DFT results

[GFN1-xTB (tight binding)] GaP (R-3m): cell volume (hexagonal axes, Z = 6) = 282.6 Å³
[r2SCAN meta-GGA] Bi(SO₄)F (Pnma, no. 62): cell volume = 403.2 Å³, number of formula units Z = 4
[GGA-PBEsol] Ag₂ScAlO₄ (P2/m, no. 10): volume of the conventional unit cell (Z = 1) = 97.68 Å³
[r2SCAN meta-GGA] ordered Zr₀.₅Hf₀.₅O₂ (I4₁/a, no. 88): cell volume V (24 atoms) = 267.0 Å³
[r2SCAN meta-GGA] Li25Zr12CN23 (Cm): conventional cell volume = 1230 Å³, number of atoms in the cell = 122
[HISS+SOC] Be3Hg2Se3Te2 (Cm): conventional cell volume (20 atoms) = 462.1 Å³, volume per atom = 23.10 Å³
[PET-MAD-S 1.6 (machine-learned potential)] CsTe₂O₆ (R3̄m, no. 166) (remark: doubtful): volume of the unit cell (hexagonal axes, Z = 6) = 856.0 Å³
[r2SCAN meta-GGA] Lu₃AsSe₃ (I4₁32, no. 214): cell volume = 1448 Å³, number of atoms in the cell = 56
[PET-MAD-S 1.6 (machine-learned potential)] TiRuAl₂ (F4̄3m, no. 216): unit cell volume = 230.6 Å³, number of formula units Z = 4
[HSE06 hybrid DFT] Cu₇Ge (Fm3̄m, no. 225): unit cell volume = 394.0 Å³, number of formula units Z = 4
[PET-OMat-S (machine-learned potential)] NiAs-type TiSb (P63/mmc): conventional cell volume = 89.33 Å³, number of formula units Z = 2
[GGA-PBEsol] YFeS₃ (Pm3̄m, no. 221): unit cell volume (5 atoms) = 88.85 Å³, volume per atom = 17.77 Å³
[r2SCAN meta-GGA] La₆Mg₂CoRu (Fm3̄m, no. 225): unit-cell volume (Z = 4) = 1298 Å³
[r2SCAN+U] Sr₂Pb₂EuCu₃O₈ (P4/mmm, no. 123): cell volume (Z = 1) = 231.8 Å³
[PET-OMAD-S (machine-learned potential)] α-Li₃AlH₆: volume of the conventional unit cell (hexagonal axes, Z = 6) = 511.6 Å³
[MACE-MPA-0+D3(BJ) (machine-learned potential)] Cd₃SeTe₂ (Cc, no. 9): conventional cell volume = 787.0 Å³, number of formula units Z = 4